DFT results

Formula  Symmetry  Case  Functional  Theoretical lowest direct band-gap energy E_dir [eV]
ordered InTe0.5S0.5  Pmn2_1, no. 31  ε_[001] = -1%, uniaxial  mTASK  2.225
MgC2  P4_2/mnm, no. 136  -0.5% (001) biaxial strain  M06-2X  6.728